Simulation summary

r²SCAN+rVV10 run on HfSe₄V [C2/m, no. 12] finished: V quadrupolar coupling constant C_Q (absolute value) = 3.39 MHz, V NQR frequency ν_NQR (highest line) = 0.663 MHz
r2SCAN run on Gd₃NOTe₂ [Pnma, no. 62] finished: formation energy relative to the convex hull = 0.0 meV per atom, energy of cohesion = 5.75 eV per atom, density = 7.47 g/cm³, DFT+SOC formation energy = -2.280 eV per atom
r²SCAN+rVV10 run on 2D heterostructure Mo₀.₂₅W₀.₇₅Se₂/ZrSe₂ finished: binding energy between the layers = 15.80 meV/Å^2, interface spacing = 3.462 Å, interface dipole potential step = -0.099 eV
r2SCAN run on CuNbO₃ [P2₁/c, no. 14], pair of Cu_Nb and Nb_Cu antisite defects, charge: 0 (remark: ends as another defect, in which an exchanged atom lies far from the site that it was given) finished: site-exchange energy for two neighboring atoms = 0.93 eV